Computed values

PBEsol+DMFT at 600 K with a fixed double counting gives FeRh$_{5}$Al$_{6}$ (Immm) a smaller of the magnetic-ion shares of the valence and conduction band edge states in DMFT, taken as 0 when no gap exists or a wide band sets it of 0.00 % and an electronic heat capacity coefficient by DMFT of 5.34 mJ/(mol K²).